Simulation summary

rMS-RPBEl gives trigonal AgRbSiCl₆ [P312] a conventional cell volume of 297.6 Å³ and a number of atoms in the cell of 9.